With PBE+D3(BJ), we obtain for hexagonal ReSSe [P-6m2] a unit cell volume (Z = 2) of 106.9 Å³.
With r2SCAN+U, we obtain for Na7Co2O6 [Cc] a cell volume V of 850.2 Å³ and a number of formula units Z of 4.
Calculations on brownmillerite Sr2In2O5 with r²SCAN yield a volume of the conventional unit cell of 561.6 Å³ and a number of formula units Z of 4.
With r2SCAN+U, we obtain for Cu2Mg3Co5O10 [P-1] a volume of the unit cell (20 atoms) of 191.0 Å³.
Calculations on α-ZrNI [Pmmn] with CHGNet 0.3.0+D3(BJ) (machine-learned potential) yield a unit-cell volume (6 atoms) of 144.4 Å³.
With GGA-PBEsol, we obtain for monoclinic CaSF6 [C2] (remark: doubtful) a volume of the unit cell (Z = 2) of 227.4 Å³.
Calculations on orthorhombic MgCd2S3 [Imm2] with r2SCAN+rVV10 yield a cell volume (Z = 2) of 289.6 Å³.
Calculations on Co4Al3Ge [P4/mmm] with LDA (remark: doubtful) yield a unit cell volume (Z = 1) of 88.85 Å³ and a volume per atom of 11.11 Å³.
With GGA-PBEsol, we obtain for tetragonal Pb2GaNbO6 [P4/mmm] a unit-cell volume of 125.2 Å³, a number of formula units Z of 1 and a volume per atom of 12.52 Å³.
With r²SCAN, we obtain for tetragonal Cu3Zn2O5 [I4/mmm] a cell volume of 199.0 Å³ and a number of formula units Z of 2.
Calculations on rhombohedral LiFeSnPbO6 [R3] with SevenNet-0 (machine-learned potential) yield a cell volume V (hexagonal axes, 30 atoms) of 364.3 Å³.
Calculations on rock-salt HfN [Fm-3m] with optB88-vdW yield a cell volume of 92.72 Å³ and a number of atoms in the cell of 8.
Calculations on cubic In3GaSb4 [P-43m] with PET-MAD-S 1.6+D3(BJ) (machine-learned potential) yield a conventional cell volume of 262.9 Å³ and a number of formula units Z of 1.
Calculations on tetragonal RbK2ZnH5 [I4/mcm] with r²SCAN yield a volume of the conventional unit cell of 646.2 Å³, a number of formula units Z of 4 and a volume per atom of 17.95 Å³.
With PET-OMAD-S (machine-learned potential), we obtain for tetragonal AgAlHfSe4 [I-4] a unit cell volume (Z = 2) of 373.7 Å³.
With GGA-PBEsol, we obtain for scheelite-type KTcO4 [I41/a] a volume of the conventional unit cell (Z = 4) of 402.6 Å³.
With r²SCAN, we obtain for trigonal NiAuSnSb [P3m1] a conventional cell volume (4 atoms) of 79.59 Å³.
With r²SCAN, we obtain for rhombohedral LaRuRh2Ga4 [R-3m] a cell volume V (hexagonal axes) of 415.0 Å³ and a number of atoms in the cell of 24.
With HSE06+D3, we obtain for TiF2 [R3m] a unit cell volume (hexagonal axes) of 103.2 Å³ and a number of formula units Z of 3.
Calculations on cubic platinum (Pt) [Fm-3m] with LDA yield a cell volume V of 58.80 Å³, a number of atoms in the cell of 4 and a volume per atom of 14.70 Å³.
With r²SCAN, we obtain for orthorhombic V4AuSiB2 [Amm2] a unit cell volume (Z = 2) of 196.1 Å³.
With r²SCAN, we obtain for tetragonal YMnFeGe2 [I-4m2] a unit-cell volume (10 atoms) of 172.0 Å³.
Calculations on triclinic AgCuF5 [P-1] with r²SCAN yield a unit cell volume of 92.33 Å³ and a number of atoms in the cell of 7.
Calculations on monoclinic Ge5As [C2/m] with HSE yield a volume of the unit cell (Z = 2) of 232.9 Å³.